Simulation summary

rhombohedral KTl2TmCl6 in R-3 was studied in r2SCAN+rVV10, where its volume equals 30.8 Å³/atom.